crystal  space group  method  remark  result
tetragonal Ca₂OS  I4̄2d, no. 122  PET-MAD-S 1.6 (machine-learned potential)  -  unit-cell volume (16 atoms) 325.9 Å³; volume per atom 20.37 Å³
hexagonal PrNiZn₄  P6̄m2, no. 187  r²SCAN  -  volume of the unit cell 99.42 Å³; number of formula units Z 1
monoclinic Y₄O₄IBr₃  Cm, no. 8  rVV10  -  unit-cell volume (24 atoms) 529.1 Å³
cubic perovskite strontium ferrate(IV)  Pm3̄m, no. 221  r2SCAN+U  -  conventional cell volume (5 atoms) 57.05 Å³
monoclinic MgZn₃O₄  Cm, no. 8  r²SCAN  -  cell volume V 189.3 Å³; number of formula units Z 2
monoclinic PtNi₃Ge₂Si₂  Pm, no. 6  PET-OMat-S (machine-learned potential)  -  volume of the unit cell (8 atoms) 109.8 Å³
GeTe2F12  Pnnm  r²SCAN  -  unit cell volume 489.0 Å³; number of formula units Z 2
monoclinic Y₄MnN₅  C2/m, no. 12  r2SCAN+U  -  unit cell volume (Z = 4) 542.4 Å³; volume per atom 13.56 Å³
cubic LiGd₃S₄  Pm3̄m, no. 221  r²SCAN  -  conventional cell volume (8 atoms) 171.0 Å³
Au4Ag3CdIn  Cm  PBEsol  -  volume of the unit cell 315.0 Å³; number of formula units Z 2
orthorhombic Ge₃Pb₂C₃  Fmm2, no. 42  MACE-MPA-0 (machine-learned potential)  -  unit cell volume (32 atoms) 554.0 Å³
rhombohedral MgZn₂IrO₆  R3, no. 146  r²SCAN  -  unit cell volume (hexagonal axes) 314.4 Å³; number of formula units Z 3
trigonal Hg₂Cd₄S₃Se₃  P3m1, no. 156  PBEsol  -  unit-cell volume (12 atoms) 320.7 Å³
Cs2Te5  C2/m  LDA  -  volume of the conventional unit cell 534.6 Å³; number of atoms in the cell 14; volume per atom 38.19 Å³
rhombohedral PbSnSSe  R3m, no. 160  PET-OMat-S (machine-learned potential)  -  cell volume V (hexagonal axes) 330.0 Å³; number of atoms in the cell 12
triclinic RbScGeBr₅Cl  P1, no. 1  PET-OMat-S (machine-learned potential)  -  unit-cell volume (Z = 1) 333.2 Å³
monoclinic CdZnSnO₄  P2/m, no. 10  r²SCAN  -  cell volume V (14 atoms) 168.4 Å³; volume per atom 12.03 Å³
hexagonal CaCdMg₁₀  P6/mmm, no. 191  PBE  -  cell volume (12 atoms) 314.0 Å³
hexagonal CeAuGe  P6₃mc, no. 186  r²SCAN  -  cell volume (6 atoms) 139.3 Å³
triclinic iron(II) hydrazinium sulfate  P1̄, no. 2  r2SCAN+U+rVV10  -  volume of the unit cell (25 atoms) 213.5 Å³; volume per atom 8.540 Å³
orthorhombic BaZn(SeO₃)₂  P2₁2₁2₁, no. 19  r2SCANh  -  unit cell volume 650.0 Å³; number of formula units Z 4; volume per atom 16.25 Å³
K5PS4Cl2  Amm2  PET-OMAD-S (machine-learned potential)  -  volume of the unit cell 720.3 Å³; number of atoms in the cell 24
triclinic Cu₃P₂O₈  P1̄, no. 2  r²SCAN  not the ground state  unit cell volume 142.0 Å³; number of formula units Z 1
tetragonal yttrium dicarbide  -  r2SCAN+rVV10  -  unit cell volume (Z = 2) 82.80 Å³
cubic CoScTe  F4̄3m, no. 216  r²SCAN  -  cell volume 218.0 Å³; number of formula units Z 4; volume per atom 18.17 Å³
cubic WMo₂Cr  F4̄3m, no. 216  PBEsol  -  cell volume V 231.2 Å³; number of formula units Z 4
Na16In2S7  I4/mmm  r2SCAN+rVV10  -  conventional cell volume (50 atoms) 1166 Å³
Fe3Co3Si4  C2/m  r²SCAN  -  unit-cell volume 210.8 Å³; number of formula units Z 2; volume per atom 10.54 Å³
cubic BTO  -  r²SCAN  -  unit-cell volume (5 atoms) 63.88 Å³
rhombohedral tricalcium aluminate  R3, no. 146  r²SCAN  -  unit cell volume (hexagonal axes) 1361 Å³; number of formula units Z 9
tetragonal Li₂HgSiTe₄  I4̄2m, no. 121  r2SCAN+rVV10  -  cell volume 479.0 Å³; number of atoms in the cell 16; volume per atom 29.94 Å³
orthorhombic Ba₂PdAu₂  Cmcm, no. 63  r²SCAN  -  unit-cell volume 594.2 Å³; number of formula units Z 4